When a vacant strontium site in SrBi₂Nb₂O₉ [Cmc2₁] is calculated with DFT-HSE06 (remark: further charges may be stable), the transition level ε(3+/2+) measured from the VBM is 0.43 eV, the transition level ε(3+/2+) measured down from the CBM is 3.20 eV, the transition level ε(2+/2-) measured from the VBM is 0.94 eV and the transition level ε(2+/2-) measured down from the CBM is 2.70 eV.